- (100) Ge2LaMnNb surface (#119), film thickness 8.1 Å: BEEF-vdW (remark: doubtful: it includes the strain energy of another functional's geometry) surface energy σ 1.6 J m-2